DFT results

| Crystal | Symmetry | Functional | Result |
|---|---|---|---|
| ScTbCaO₄ | Pnma, #62 | r²SCAN | volume of the unit cell 352.0 Å³; number of atoms in the cell 28 |
| AlPd₂Ca₂ | Fdd2, #43 | r²SCAN | unit-cell volume (40 atoms) 877.6 Å³; volume per atom 21.94 Å³ |
| Si₂GeC | P4̄m2, #115 | GFN1-xTB (tight binding) | volume of the conventional unit cell (Z = 1) 65.24 Å³ |
| VTe₃ | Cmcm, #63 | r²SCAN+rVV10 | unit cell volume 403.5 Å³; number of atoms in the cell 16 |
| In₄Pu | Imma, #74 | r²SCAN | unit-cell volume 507.0 Å³; number of atoms in the cell 20 |
| gamma-titanium aluminide | P4/mmm, #123 | r²SCAN+D4 | volume of the unit cell 31.92 Å³; number of atoms in the cell 2 |
| Tl₂NaF₃ | I4/mmm, #139 | r²SCAN | volume of the conventional unit cell 227.6 Å³; number of formula units Z 2 |
| hexagonal La2O2S | P-3m1 | r²SCAN | conventional cell volume 99.01 Å³; number of formula units Z 1 |